formula & space group & theory & remark & result \\
\hline
Mg2Pd3Ga & P-3m1, #164 & optB88-vdW & - & cell volume V (6 atoms) 92.71 Å³ \\
Li2NdIn & Fm-3m, #225 & r2SCAN & - & unit-cell volume (16 atoms) 341.8 Å³ \\
Ca2LuRuO6 & P4/mmm, #123 & SevenNet-l3i5 (machine-learned potential) & - & volume of the conventional unit cell 134.9 Å³; number of formula units Z 1 \\
Bi2O2Se & I4/mmm, #139 & SevenNet-l3i5 (machine-learned potential) & - & unit cell volume (10 atoms) 190.9 Å³ \\
Pb4SnTe5 & R-3m, #166 & r²SCANh & - & unit-cell volume (hexagonal axes, Z = 3) 1028 Å³ \\
gray Se & - & PBE+D3 & doubtful: it relaxed to a cell whose proportions differ from the given one's by over 8% & conventional cell volume 76.96 Å³; number of atoms in the cell 3 \\
spinel CdIn2S4 & - & HSE06 & - & unit cell volume (56 atoms) 1298 Å³ \\
Mg5Sn3(CN2)2N6 & R-3m, #166 & r2SCAN & - & unit-cell volume (hexagonal axes, 60 atoms) 657.6 Å³ \\